Simulation summary

According to r²SCAN+rVV10, cubic InP(100)/cubic ZnSe(100), fit 2 has a d<sub>min</sub> across the interface of 2.31 Å.

According to r²SCAN+rVV10, cubic TmN(100)/tetragonal Cu<sub>2</sub>ZnSnS<sub>4</sub>(001) has a minimum atom–atom distance between film and substrate of 1.96 Å.

According to r²SCAN+rVV10, hexagonal Nb<sub>2</sub>AlC(0001)/SiO<sub>2</sub>(001) [I-42d] has a minimum atom–atom distance between film and substrate of 1.98 Å and an interface dipole Δ of -1.89 eV.

According to r²SCAN+rVV10, hexagonal Co(0001)/hexagonal ZnO(0001)B, fit 2 has a minimum atom–atom distance between film and substrate of 2.00 Å and an interface dipole Δ of -0.169 eV.